Calculated properties

r2SCAN+rVV10 predicts that Al1 Bi1 Se1 (P21/m) (remark: without LO-TO splitting) has a highest zone-center phonon of 391 cm-1.
optB86b-vdW gives ZnAl2 (Cmcm) a formation energy of 0.04 eV/atom.